{"compound": "CrMnRh2", "space_group": "P4/mmm", "method": "r²SCAN+SOC", "spin magnetisation [T]": 0.15}